DFT results

Within r2SCAN meta-GGA, Rh4CoCa2B4 (Fmmm, no. 69) is found to have a volume-specific absorption cross-section σ_abs/V of a small sphere in H₂O (400–700 nm) of 17 μm²/μm³ and a volume-specific absorption cross-section σ_abs/V of a small sphere in H₂O (700–1350 nm) of 4.3 μm²/μm³. Within r2SCAN meta-GGA, a (0001)-oriented surface of Zr6CN3 (R3, no. 146) (N-terminated, with 3 Zr, N and C beneath) is found to have a work function Φ of 4.3 eV.